DFT results

crystal, symmetry, system, theory, result
Ca3AsP, "P2_1/c, No. 14", T = 600 K, r2SCAN+rVV10, upper cut-off frequency enclosing 50% of the integrated spectral thermal conductivity κ(ω) 49 1/cm; upper cut-off frequency enclosing 90% of the integrated spectral thermal conductivity κ(ω) 175 1/cm
CaTiO3, "P2_1/c, No. 14", T = 300 K, DFT-r2SCAN, upper cut-off frequency enclosing 50% of the integrated spectral thermal conductivity κ(ω) 70 1/cm; upper cut-off frequency enclosing 90% of the integrated spectral thermal conductivity κ(ω) 228 1/cm
SrRhRuO6, P312, at 300 K, DFT-r2SCAN, upper cut-off frequency enclosing 50% of the integrated spectral thermal conductivity κ(ω) 68 1/cm; upper cut-off frequency enclosing 90% of the integrated spectral thermal conductivity κ(ω) 204 1/cm
Cu2CdSiTe2Se2, "Fmm2, No. 42", T = 300 K, r2SCAN+rVV10, upper cut-off frequency enclosing 50% of the integrated spectral thermal conductivity κ(ω) 27 1/cm; upper cut-off frequency enclosing 90% of the integrated spectral thermal conductivity κ(ω) 66 1/cm
Na2CaP4O12, P4/nbm, at 300 K, DFT-r2SCAN, upper cut-off frequency enclosing 50% of the integrated spectral thermal conductivity κ(ω) 74 1/cm
MoO3, "Pna2_1, No. 33", T = 300 K, DFT-r2SCAN, upper cut-off frequency enclosing 50% of the integrated spectral thermal conductivity κ(ω) 98 1/cm; upper cut-off frequency enclosing 90% of the integrated spectral thermal conductivity κ(ω) 593 1/cm
spinel MgSc2Se4, Fd-3m, at 300 K, DFT-r2SCAN, upper cut-off frequency enclosing 50% of the integrated spectral thermal conductivity κ(ω) 40 1/cm; upper cut-off frequency enclosing 90% of the integrated spectral thermal conductivity κ(ω) 105 1/cm
Cu2InAlSe4, "I-4, No. 82", T = 300 K, DFT-r2SCAN, upper cut-off frequency enclosing 50% of the integrated spectral thermal conductivity κ(ω) 26 1/cm; upper cut-off frequency enclosing 90% of the integrated spectral thermal conductivity κ(ω) 57 1/cm